Simulation summary

Compound & Space group & Case & Functional & Remark & Result \\
\hline
Ge & - & In-F pair (In_Ge–Fᵢ) & hybrid DFT (HSE06) & - & E_bind (positive = bound) for (In_Ge-Fᵢ) (q = 0) formed from In_Ge (q = -1) + Fᵢ (q = +1) 0.61 eV; E_bind (positive = bound) for (In_Ge-Fᵢ) (q = -2) formed from In_Ge (q = -1) + Fᵢ (q = -1) -0.27 eV \\
orthorhombic Ti₂Nb₅Rh & #55 & - & DFT (r2SCAN) & - & Ti-site Vzz -0.13 ×10²¹ V/m²; EFG asymmetry parameter η at the Ti site 0.64; Ti NQCC (absolute value) 0.794 MHz; highest zero-field quadrupole resonance frequency of the Ti nuclei 0.163 MHz; Rh-site Vzz 8.26 ×10²¹ V/m²; EFG asymmetry parameter η at the Rh site 0.73 \\
monoclinic Sr₂CaWO₆ & #14 & - & DFT (r2SCAN) & - & electron density-of-states effective mass 1.3 m0; effective density of states in the conduction band at 300 K 3.9e+19 cm^-3; energy of the next conduction band above the lowest one 0.00 eV; effective mass of holes 12 m0; hole DOS mass mdh 19 m0; hole effective density of states (Nv) at 300 K 2.1e+21 cm^-3 \\
cubic CdZn₇Se₈ & #216 & substitutional Li impurity at the Zn site (Li_Zn), site 4b at 0.5 0.5 0.5, in the growth that favours it most & r2SCAN with HSE06 band edges & - & midgap formation energy -0.06 eV \\
P63/mmc AuSn(0001) on F-43m SiGe(110) & - & - & r2SCAN+rVV10 & - & minimum distance across the interface d_min 2.36 Å; interfacial dipole -0.76 eV \\
MoOF3 & Cm & - & GW (G0W0 from r2SCAN) & - & renormalisation factor Z at the valence-band maximum 0.67; renormalisation factor Z at the conduction-band minimum 0.67 \\
tetragonal CaAu₂Ga₂ & #139 & - & DFT (r2SCAN) & - & avg. Bader charge (Ca) 1.47 e; avg. Bader charge (Au) -0.92 e; avg. Bader charge (Ga) 0.19 e \\
triclinic La₄AgCu₆S₁₀ & #2 & - & DFT (r2SCAN) & - & mean atomic volume 19.6 Å³/atom \\
monoclinic Sr₂WO₅ & #15 & holes in the valence band & HSE06+SOC & - & peak τ-scaled power factor σS²/τ at 300 K 8.2 ×10¹⁰ W/(m K² s); peak τ-scaled power factor σS²/τ at 600 K 19 ×10¹⁰ W/(m K² s); peak τ-scaled power factor σS²/τ at 900 K 27 ×10¹⁰ W/(m K² s) \\
cubic Sc₆Sn₂N & #225 & - & DFT (r2SCAN) & - & elastic stiffness constant C11 120 GPa; elastic stiffness constant C12 70.5 GPa; elastic stiffness constant C44 64.3 GPa \\
monoclinic Al₄TiO₈ & #12 & at 600 K & DFT (r2SCAN) & - & median velocity of phonons carrying heat along the worst-conducting direction 2.8 km/s; median phonon lifetime (heat-carrying modes, minimum-κ direction) 2.8 ps \\
hexagonal Co₃N & #182 & substitutional As impurity at the N site (As_N), 1 in 6 & DFT (PBEsol) & - & electronic DOS in a window of about ±0.4 eV centered on the Fermi energy 1.261 states/eV per atom; spin polarization around the Fermi energy -48.36 %; total spin moment per cell 15.63 Bohr magnetons; largest single-site spin moment (m_max) 0.978 Bohr magnetons \\
monoclinic KTlSb₂O₄ & #5 & - & DFT (r2SCAN) & - & electron density-of-states effective mass 0.75 m0; effective density of states in the conduction band at 300 K 1.6e+19 cm^-3; energy of the next conduction band above the lowest one 0.66 eV; effective mass of holes 2.4 m0; hole DOS mass mdh 5.1 m0; hole effective density of states (Nv) at 300 K 2.9e+20 cm^-3 \\
monoclinic Ag₆W₃O₈(TeO₃)₄ & #15 & substitutional N impurity at the O site (N_O), site 8f at 0.23 0.41 0.45 & DD-RSH-CAM & - & (+/-) transition level above the valence band 1.52 eV; (+/-) transition level below the conduction band 3.47 eV \\
tetragonal Tl₂SeBr₆ & #87 & - & r2SCAN+rVV10 & - & elastic stiffness constant C11 39.0 GPa; elastic stiffness constant C12 9.3 GPa; elastic stiffness constant C13 18.8 GPa; elastic stiffness constant C33 29.1 GPa; elastic stiffness constant C44 6.8 GPa; elastic stiffness constant C66 4.2 GPa \\
monoclinic Ca₃Ga₂ & #15 & - & DFT (r2SCAN) & - & bulk elastic modulus 36 GPa \\
monoclinic Sb₄S₅ & #4 & at 3 GPa & rVV10 & - & lowest zone-centre optic mode frequency (negative when imaginary) 31.09 cm⁻¹ \\
monoclinic BaYInO₄ & #14 & - & DFT (r2SCAN) & - & √⟨u_a²⟩ of In at 298 K 0.068 Å; root mean square displacement (RMSD) of In along the crystallographic b axis at 298 K 0.070 Å; u_rms of In along c at 298 K 0.061 Å; √⟨u_a²⟩ of O at 298 K 0.092 Å; root mean square displacement (RMSD) of O along the crystallographic b axis at 298 K 0.091 Å; u_rms of O along c at 298 K 0.093 Å \\
cubic TcSi & #198 & - & DFT (r2SCAN) & - & absorption cross section per particle volume (C_abs/V) for a small sphere immersed in water, 400 to 700 nm 11 μm²/μm³; absorption cross section per particle volume (C_abs/V) for a small sphere immersed in water, 700 to 1350 nm 5.6 μm²/μm³ \\
trigonal Sr₂MgTe₃ & #164 & - & hybrid DFT (HSE06) & - & mean atomic volume 33.4 Å³/atom \\
monoclinic NaErO₂ & #15 & substitutional N impurity at the O site (N_O), site 8f at 0.23 0.31 0.71 & r2SCAN with HSE06 band edges & 4f levels left out & (0/-) acceptor level above the valence band 2.49 eV; (0/-) acceptor level below the conduction band 3.38 eV \\
tetragonal Be₂TeS & #122 & temperature: 300, mass of: S, mass: 79.0 & Boltzmann equation in r2SCAN+rVV10, with S's mass set to 79 & - & Tr(κph)/3 at T = 300 K from the phonon Boltzmann equation at the r2SCAN level, with one atomic species assigned a different mass 46.91 W m⁻¹ K⁻¹; r2SCAN Boltzmann-transport lattice thermal conductivity κl along the best-conducting direction at 300 K after mass substitution on one element 48.74 W m⁻¹ K⁻¹; κ_lat along the lowest-conductivity axis (T = 300 K, BTE, r²SCAN, mass of one atomic species changed) 46.00 W m⁻¹ K⁻¹; κ_lat anisotropy ratio (max/min) at 300 K from the r2SCAN phonon BTE with mass substitution on a single element 1.06; isotopically pure average lattice thermal conductivity at 300 K (r2SCAN, BTE, one element's mass changed) 62.71 W m⁻¹ K⁻¹; r²SCAN BTE mode-averaged phonon linewidth normalized by frequency at 300 K with mass substitution on one element 0.30 % \\
fcc Cu(100) on orthorhombic InPO₄(010) & - & - & r2SCAN+rVV10 & this method failed a lab check: work of separation & work per unit area to separate the interface into two free surfaces 1.23 J m-2 \\
Rh(001) on YAlO3(100) (orthorhombic perovskite structure) & - & - & r2SCAN+rVV10 & this method failed a lab check: a work of adhesion's change between two substrates & reversible work per unit area to separate the interface into two free surfaces 1.66 J m-2; adhesion work (no more than twice the surface energy of the metal) 1.66 J m-2; θc 117 ° \\